DFT results

| Formula | Symmetry | Method | Superconducting Tc for a Coulomb pseudopotential of 0.10 [K] | Superconducting Tc for a Coulomb pseudopotential of 0.16 [K] |
|---|---|---|---|---|
| AsSb2Te | R-3m | PBEsol+SOC | 7.9 | 5.4 |